DFT results

compound & space group & theory & result \\
\hline
Mn2FeNi & P4mm & r2SCAN meta-GGA & mean net atomic charge of Mn from Bader analysis 0.22 e; mean net atomic charge of Fe from Bader analysis 0.08 e; mean net atomic charge of Ni from Bader analysis -0.52 e \\
RbGeH2 & C2 & r²SCAN+rVV10 & mean net atomic charge of Rb from Bader analysis 0.81 e; mean net atomic charge of Ge from Bader analysis 0.10 e; mean net atomic charge of H from Bader analysis -0.45 e \\
AgAu2Zn & Immm & r2SCAN meta-GGA & mean net atomic charge of Ag from Bader analysis 0.11 e; mean net atomic charge of Au from Bader analysis -0.35 e; mean net atomic charge of Zn from Bader analysis 0.59 e \\
PtIn6Ge2 & P-62m & r2SCAN meta-GGA & mean net atomic charge of Pt from Bader analysis -1.35 e; mean net atomic charge of In from Bader analysis 0.43 e; mean net atomic charge of Ge from Bader analysis -0.62 e \\
LiTlPbCl4 & P21/m & r²SCAN+rVV10 & mean net atomic charge of Li from Bader analysis 0.89 e; mean net atomic charge of Tl from Bader analysis 0.78 e; mean net atomic charge of Pb from Bader analysis 1.34 e; mean net atomic charge of Cl from Bader analysis -0.75 e \\
VP4O12 & P21 & r²SCAN+U & mean net atomic charge of V from Bader analysis 2.34 e; mean net atomic charge of P from Bader analysis 3.88 e; mean net atomic charge of O from Bader analysis -1.49 e \\
Rb3KPd2As2 & Pm & r²SCAN+rVV10 & mean net atomic charge of Rb from Bader analysis 0.71 e; mean net atomic charge of K from Bader analysis 0.75 e; mean net atomic charge of Pd from Bader analysis -0.46 e; mean net atomic charge of As from Bader analysis -0.98 e \\
SrLa5In3 & P-62m & r2SCAN meta-GGA & mean net atomic charge of Sr from Bader analysis 1.13 e; mean net atomic charge of La from Bader analysis 0.92 e; mean net atomic charge of In from Bader analysis -1.91 e \\
Ba4AuAsO & Cmcm & r²SCAN+rVV10 & mean net atomic charge of Ba from Bader analysis 1.27 e; mean net atomic charge of Au from Bader analysis -1.69 e; mean net atomic charge of As from Bader analysis -1.90 e; mean net atomic charge of O from Bader analysis -1.48 e \\
BaMgInGe2 & I-4m2 & r2SCAN meta-GGA & mean net atomic charge of Ba from Bader analysis 1.24 e; mean net atomic charge of Mg from Bader analysis 1.52 e; mean net atomic charge of In from Bader analysis -0.15 e; mean net atomic charge of Ge from Bader analysis -1.31 e \\
YPd4In2Al & R-3m & r2SCAN meta-GGA & mean net atomic charge of Y from Bader analysis 1.74 e; mean net atomic charge of Pd from Bader analysis -1.04 e; mean net atomic charge of In from Bader analysis 0.38 e; mean net atomic charge of Al from Bader analysis 1.63 e \\
RbZn2NpCl8 & R-3 & r²SCAN+U & mean net atomic charge of Rb from Bader analysis 0.91 e; mean net atomic charge of Zn from Bader analysis 1.18 e; mean net atomic charge of Np from Bader analysis 2.15 e; mean net atomic charge of Cl from Bader analysis -0.68 e \\
Cu2Zn8Ga & C2/m & r2SCAN meta-GGA & mean net atomic charge of Cu from Bader analysis -0.25 e; mean net atomic charge of Zn from Bader analysis 0.08 e; mean net atomic charge of Ga from Bader analysis -0.16 e \\
CdPuF5 & C2/c & r²SCAN+U & mean net atomic charge of Cd from Bader analysis 1.53 e; mean net atomic charge of Pu from Bader analysis 2.35 e; mean net atomic charge of F from Bader analysis -0.78 e \\
La3CoGa3Ge2 & P-62m & r2SCAN meta-GGA & mean net atomic charge of La from Bader analysis 1.38 e; mean net atomic charge of Co from Bader analysis -0.62 e; mean net atomic charge of Ga from Bader analysis -0.29 e; mean net atomic charge of Ge from Bader analysis -1.31 e \\
Na4InSbO6 & C2 & r2SCAN meta-GGA & mean net atomic charge of Na from Bader analysis 0.87 e; mean net atomic charge of In from Bader analysis 1.89 e; mean net atomic charge of Sb from Bader analysis 2.95 e; mean net atomic charge of O from Bader analysis -1.38 e \\
CeMg2H7 & P41212 & r2SCAN meta-GGA & mean net atomic charge of Ce from Bader analysis 1.81 e; mean net atomic charge of Mg from Bader analysis 1.69 e; mean net atomic charge of H from Bader analysis -0.74 e \\